With r²SCAN+rVV10, we obtain for LaLiCsCl5 (C2/c, No. 15) a Cs 5p orbital occupancy per atom of 6.0, a VBM-referenced center of mass of the occupied Cs 5p partial DOS of -5.46 eV, a La 5d orbital occupancy per atom of 1.5, a La 4f orbital occupancy per atom of 0.2, a VBM-referenced center of mass of the occupied La 4f partial DOS of -0.62 eV and a Cl 3p orbital occupancy per atom of 5.6. Calculations on AuMnAg2Cl8 (P-1, No. 2) with r²SCAN+U yield a Cl 3p orbital occupancy per atom of 5.5 and a VBM-referenced center of mass of the occupied Cl 3p partial DOS of -2.66 eV.